First-principles data

| Formula | Case | Functional | Remark | Pairing energy (positive means attraction) for Ge_{Ga}^{•} + V_{Ga}′ → (Ge_{Ga}-V_{Ga})^{×} [eV] | Pairing energy (positive means attraction) for Ge_{Ga}^{•} + V_{Ga}′′′ → (Ge_{Ga}-V_{Ga})′′ [eV] |
|---|---|---|---|---|---|
| monoclinic gallium oxide | Ge-vacancy pair (GeGa–VGa) | r2SCAN meta-GGA | v_Ga can rearrange into a lower defect | 0.70 | 1.73 |